Simulation summary

1. LiMgPdSn-type TiFeCoAl: r2SCAN meta-GGA cell volume 191.2 Å³, number of atoms in the cell 16, volume per atom 11.95 Å³
2. Y₅SbBi₄ in Immm, no. 71: DFT (PBEsol) cell volume 599.8 Å³, number of atoms in the cell 20
3. V₇O₉ in R3c, no. 161: r²SCAN+U cell volume (hexagonal axes, Z = 6) 985.9 Å³, volume per atom 10.27 Å³
4. NbRh₄ in I4/m, no. 87: DFT (PBE) cell volume 147.2 Å³, number of formula units Z 2